| formula | space group | theory | result |
|---|---|---|---|
| Pb2STe | P4/mmm | DFT-r2SCAN | cell volume per atom 30.9 Å³/atom |
| monoclinic RbMnF₄ | P2₁/c | r²SCAN+U shifted to the HSE06 gap | direct-transition absorption onset at α = 1 × 10⁴ cm⁻¹ 3.78 eV; theoretical onset energy in excess of the band gap E_g 0.02 eV; direct-transition absorption onset at α = 10 × 10⁴ cm⁻¹ 3.83 eV; direct-transition absorption coefficient α(589 nm) 0.00 per μm; ideal solar conversion efficiency of a 0.5 micron thick PV cell without phonon-assisted absorption 0.3 % |